First-principles data

Crystal	Symmetry	Theory	Optical absorption edge at 1 μm⁻¹ (direct transitions only) [eV]	Computed blueshift of the absorption onset from the bandgap [eV]	Optical absorption edge at 10 μm⁻¹ (direct transitions only) [eV]	Direct optical absorption coefficient α at λ = 589 nm [per μm]	η_max of an ideal 0.5 μm thick solar cell (direct transitions only) [%]
barium lanthanum vanadium oxide (Ba2LaV3O11)	P2_1/c	r²SCAN shifted to the HSE06 gap	5.17	0.04	5.27	0.00	0.0